Compound, Space group, Case, Theory, Remark, Result
SrPt3P, P4mm, -, vdW-DF2, -, average DOS within approximately ±0.2 eV of the Fermi level 0.621 states/eV per atom
C8H7N3O3, #9, -, r2SCAN with spin–orbit coupling, -, r2SCAN gap with SOC 1.97 eV
Ag4IBr2Cl, I-42m, -, r2SCAN+rVV10, -, E_form -0.39 eV/atom
LaEu2PdPt2Pb3, #38, -, DFT-r2SCAN, -, La quadrupolar asymmetry parameter ηQ 0.99; modulus of the lanthanum nuclear quadrupole coupling e²Qq/h 22.7 MHz; max. NQR freq. (La) 4.35 MHz; electric field gradient Vzz at Eu 4.65 ×10²¹ V/m²
SO2, #41, -, HSE06+BSE, -, lowest direct exciton binding energy 4.109 eV; energy of the first bright exciton 3.658 eV; strong-absorption onset (α = 10 μm⁻¹) 3.638 eV
CaTeSe2, #123, -, r2SCAN+rVV10, -, ⟨V_Bader⟩(Ca) 14.2 Å3; ⟨V_Bader⟩(Te) 28.9 Å3; ⟨V_Bader⟩(Se) 31.8 Å3
Y3Si5 on GaN(0001), -, -, r2SCAN with HSE06 band edges, this method failed its lab check, electron Schottky barrier -0.02 eV; hole Schottky barrier 3.18 eV
Na5Tb4Si4O16F, #82, -, DFT-r2SCAN, -, electronic contribution to the dielectric constant 2.97; ε0 − ε∞ 8.43; n 1.72; birefringence δ 0.013; reflectance in the transparent region below the gap 0.071; electronic polarisability 34.4 Å³ per formula unit
Er on an InAs(110) substrate, -, -, r2SCAN with HSE06 band edges, this method failed a lab check: a barrier's change between two contacts on one III–V crystal; this method failed a lab check: a barrier's change between two nitrides or other such compounds on Si or Ge; 4f levels left out, electron Schottky barrier -0.412 eV; hole Schottky barrier 0.662 eV
Zr3S3Se2Te, #156, ε_biax = -0.8% in the (0001) plane, rVV10, -, frequency of the lowest Γ-point optical mode (negative values denote imaginary frequencies) 21.90 cm-1
fcc Ag(100) grown on wurtzite-derived Mg2PN3(100), -, -, r2SCAN+rVV10, -, shortest nearest-neighbour distance across the interface 2.40 angstrom; interface dipole barrier 1.44 eV
InGaGeF6, #156, -, r2SCAN+rVV10, -, layer thickness between outermost atomic planes 3.70 angstrom; relaxation strain of the exfoliated layer -0.5 %; interlayer d-spacing of the bulk 5.48 angstrom; shortest interlayer contact 3.25 angstrom
Sr5La3Mn4W4O24, #1, -, r2SCAN+U, -, energy above the ground-state hull 17 meV per atom; ρ 6.96 g cm⁻³
amorphous Al25Hf12.5O62.5, -, "C_O defect, site-to-site average", DFT-HSE06, this method failed its lab check; a learned potential made the glass, U_eff = E(q+1) + E(q−1) − 2E(q) at q = +1 0.26 eV; U_eff = E(q+1) + E(q−1) − 2E(q) at q = 0 0.53 eV; U_eff = E(q+1) + E(q−1) − 2E(q) at q = -1 0.13 eV
ordered Zr0.75Ti1.25N, #44, -, r2SCAN+SOC, -, mean atomic volume 13.7 Å³/atom
ordered Ba1.5Sr0.5ReN3, #164, -, DFT-r2SCAN, -, me* 2.10 m_e
ordered Hg0.75Cd0.25Te, #215, -, r2SCAN+rVV10, -, stiffness coefficient c11 52.8 GPa; stiffness coefficient c12 38.0 GPa; stiffness coefficient c44 19.6 GPa
Zr3As, #86, -, DFT-r2SCAN, "metallic, and in good metals electrons carry most of the heat", "PBEsol Wiedemann-Franz electronic thermal conductivity κel at 300 K 3.2 W/(m·K); B/G 1.97; longitudinal speed of sound 5.46 km/s; transverse wave speed cT 3.00 km/s; average speed of sound 3.35 km/s; Debye temperature θD 362 K; κL,min 0.84 W/(m·K)"
SrCaTiO4, I4mm, -, DFT-r2SCAN, -, energy above the ground-state hull 53 meV per atom; energy of cohesion 6.18 eV/atom; ρ 4.37 g cm⁻³
RbLu(SeO4)2, #147, -, DFT-HSE06, -, "computed smallest direct band-gap energy Eg,dir 6.12 eV; computed Eg (with SOC) 6.05 eV"
Cu2MgSiTe4, I-42m, Mg vacancy, r2SCAN+rVV10 with HSE06 band edges, further charges may be stable, number of unpaired electrons (q = -1) 1; number of unpaired electrons (q = -2) 0.00
CuInGa, #129, -, DFT-r2SCAN, -, number of electrons in occupied 3d states per Cu atom 9.7; centre of gravity of the occupied Cu 3d states with respect to the Fermi energy -3.73 eV; number of electrons in occupied 5s states per In atom 1.1; centre of gravity of the occupied In 5s states with respect to the Fermi energy -5.84 eV; number of electrons in occupied 5p states per In atom 2.1; centre of gravity of the occupied In 5p states with respect to the Fermi energy -3.70 eV
"TaSi2 on a Si(110) substrate, with S segregation", -, -, DFT-r2SCAN, -, interface energy 1.31 J/m²
WPd7Pt4, #2, -, DFT-r2SCAN, -, avg. Bader charge (W) 1.33 e; avg. Bader charge (Pd) -0.03 e; avg. Bader charge (Pt) -0.28 e
Ba2AuInO4, #123, "neutral Va_Ba defect, simulation box of 32 atoms", DFT-PBEsol, "doubtful: the moment doesn't fit the electron count, so bands are partly filled on this k-mesh", computed maximum bandgap in the neighbourhood of the Fermi energy 1.641 eV; computed gap between the highest occupied and lowest unoccupied levels 0.000 eV
Li2AgGe, #166, -, DFT-r2SCAN, -, density of states at the Fermi level 0.14 per eV per atom
FeAmI6, C2/m, -, r2SCAN+U+rVV10, -, ⟨V_Bader⟩(Fe) 13.0 Å3; ⟨V_Bader⟩(Am) 20.8 Å3; ⟨V_Bader⟩(I) 46.1 Å3
Cs2SrCdAs2, #115, -, PBE0, -, computed maximum bandgap in the neighbourhood of the Fermi energy 1.864 eV; computed gap between the highest occupied and lowest unoccupied levels 1.864 eV
Ti2AuIn, #123, -, DFT-r2SCAN, -, reflectivity for light of wavelength 450 nm 44 %; reflectivity for light of wavelength 550 nm 46 %; reflectivity for light of wavelength 633 nm 48 %; reflectivity for light of wavelength 650 nm 49 %
TaWMo2N4, #5, "neutral W_Mo defect (site 1 of 2), simulation box of 24 atoms", MS1, -, average DOS within approximately ±0.4 eV of the Fermi level 0.492 states/eV per atom
K2LiGaF6, #225, Ni_Li defect, DFT-HSE06, -, trap level Et − Ev (2+/3+) 0.12 eV; trap depth Ec − Et (2+/3+) 8.90 eV; trap level Et − Ev (+/2+) 0.90 eV; trap depth Ec − Et (+/2+) 8.13 eV; trap level Et − Ev (0/+) 6.88 eV; donor ionization energy (0/+) 2.15 eV
ZrS2/HfSe2 heterobilayer, -, -, r2SCAN+rVV10 with HSE06 band edges, -, CBM of the top layer relative to the bottom layer -0.246 eV